DFT results

Ag2NbO6Sb (R3) by r²SCAN => V/N 13.7 Å^3/atom
TaMoCo3Al7 (P1), Pb substituting for Al (next to 10 Al, 1 Mo and 1 Ta), 1 in 21 by optB88-vdW (remark: doubtful: it includes the strain energy of another functional's geometry) => substitution energy 2.18 eV